First-principles data

When Mo₂ReS₈W [P6̄m2, No. 187] is calculated with PBE+D3(BJ), the unit cell volume is 205.9 Å³ and the number of formula units Z is 1.
We ran DFT-LDA on type-a potassium copper trifluoride and found that its unit cell volume is 240.8 Å³ and its number of formula units Z is 4.
We ran rigid-ion Morse (force field) on Mg₂O₄Zr [Imma, No. 74] and found that its unit cell volume (Z = 4) is 336.5 Å³.
When Mo₂NW [P6₃/mmc, No. 194] is calculated with r2SCAN meta-GGA, the unit cell volume (8 atoms) is 105.4 Å³ and the volume per atom is 13.17 Å³.
When NaSmP2S6 [P21/c] is calculated with HSE06 hybrid DFT, the unit-cell volume (40 atoms) is 904.0 Å³ and the volume per atom is 22.60 Å³.
We ran MACE-MPA-0 (machine-learned potential) on defect stannite zinc indium selenide and found that its unit-cell volume is 403.8 Å³ and its number of formula units Z is 2.
We ran r2SCAN meta-GGA on Ba₄O₈ReTi [Cmmm, No. 65] and found that its unit cell volume is 432.6 Å³ and its number of atoms in the cell is 28.
We ran SevenNet-0 (machine-learned potential) on InLuO₃ [C2/m, No. 12] and found that its conventional cell volume is 279.4 Å³ and its number of atoms in the cell is 20.
We ran r2SCAN meta-GGA on Nd₂PbPd [Amm2, No. 38] and found that its unit cell volume is 1101 Å³ and its number of formula units Z is 10.
We ran DFT (PBE) on BaSb₂Zn₂ [Pnma, No. 62] and found that its unit cell volume (Z = 4) is 569.6 Å³ and its volume per atom is 28.48 Å³.
When Cd₂SeTe [I4̄2d, No. 122] is calculated with r2SCAN meta-GGA, the volume of the unit cell is 510.4 Å³, the number of formula units Z is 4 and the volume per atom is 31.90 Å³.
When NbNi₄ [R3̄m, No. 166] is calculated with DFT (PBEsol), the conventional cell volume (hexagonal axes, 15 atoms) is 179.5 Å³ and the volume per atom is 11.96 Å³.
When MnFeNi2Pt4 [I4/mmm] is calculated with r2SCAN meta-GGA, the unit cell volume (Z = 2) is 218.8 Å³.
We ran PET-OMAD-S (machine-learned potential) on AlGa₂P₃ [I4̄m2, No. 119] and found that its volume of the conventional unit cell (Z = 2) is 242.8 Å³ and its volume per atom is 20.23 Å³.
We ran PET-OMAD-S (machine-learned potential) on SrPd2Sn2 [P-1] and found that its cell volume is 116.6 Å³ and its number of formula units Z is 1.
We ran DFT (PBEsol) on Ti2Mo8AlNi [P-1] and found that its unit-cell volume (12 atoms) is 179.0 Å³.
We ran PBEsol+D3(BJ) on Mg₃Se₂Te [Cm, No. 8] and found that its cell volume V (Z = 2) is 335.2 Å³.
When europium digermanide (EuGe₂) [P6/mmm, No. 191] is calculated with DFT-LDA, the conventional cell volume is 63.86 Å³ and the number of atoms in the cell is 3.
We ran PBEsol+D3 on GeO₈SiSn₂ [P1̄, No. 2] and found that its unit cell volume is 124.7 Å³ and its number of formula units Z is 1.
We ran SevenNet-0 (machine-learned potential) on GaInSc₂Se₆ [R3, No. 146] and found that its unit cell volume (hexagonal axes, 30 atoms) is 737.1 Å³.
We ran DFT (PBEsol) on SSeTeZn₃ [P3m1, No. 156] and found that its unit cell volume is 276.6 Å³, its number of atoms in the cell is 12 and its volume per atom is 23.05 Å³.
We ran PET-OMat-S (machine-learned potential) on CuAu-I AlAs₂Ga and found that its unit cell volume (4 atoms) is 94.70 Å³.
When GeMgSb₂ [R3m, No. 160] is calculated with r2SCAN meta-GGA, the unit cell volume (hexagonal axes, 12 atoms) is 383.8 Å³.
When K2Cd2SSe2 [C2/m] is calculated with PET-OMAD-S (machine-learned potential), the conventional cell volume (Z = 2) is 407.1 Å³.